Within HSE06 with r2SCAN's spin-orbit shift, CaI2 on BiTeBr is found to have a calculated bandgap of the bottom layer of 1.41 eV and a calculated bandgap of the top layer of 4.65 eV.

Within PBEsol with spin–orbit coupling, C15 HfW2 in Fd-3m, #227 is found to have a resistivity temperature coefficient α at room temperature of 0.36 % per K, a ρ(77 K) of 1.6 micro-ohm cm, a lowest 8 nm nanowire resistivity among the three axes at room temperature of 29 micro-ohm cm, a current-weighted average electron MFP ⟨ℓ⟩ at room temperature of 15 nm, a Drude relaxation time at room temperature of 21 fs and a κel at room temperature from the Wiedemann–Franz relation of 69 W m⁻¹ K⁻¹.

Ca3 Lu2 Mo3 O20 Ta2 in C2/c, #15 was studied in MPB, on r2SCAN with the gap of HSE06, where its min. wavelength for anomalous dispersion (negative β2) in a waveguide equals 589 nm.

Within r2SCAN, intermetallic La8Ir4Pd in C2/m, #12 is found to have a net magnetization of 0.022 T and an electron spin polarisation at εF of 6 %.

BaBi2Te4 (barium bismuth telluride) in Cmcm, #63 was studied in r2SCAN+rVV10, where its dNN(Bi–Te) equals 3.04 angstrom and its dNN(Ba–Te) equals 3.37 angstrom.

Within r2SCAN, intermetallic RhPt3 in Pm-3m, #221 (biaxially strained by +2.4% in the (001) plane) (remark: without LO-TO splitting) is found to have a highest phonon wavenumber at q = 0 (without LO–TO splitting) of 198 cm^-1.

The (130) facet of Bi3AlO6 (bismuth aluminum oxide) in Cmc21, #36 (terminated by O over Bi) was studied in r2SCAN, where its Δz of surface O (positive away from the slab center) equals 0.17 angstrom.

Within r2SCAN, AgTeO4 in P21/c is found to have a C11 of 157 GPa, a C12 of 76.2 GPa, a C13 of 85.0 GPa, a C22 of 209 GPa, a C23 of 122 GPa and a C33 of 330 GPa.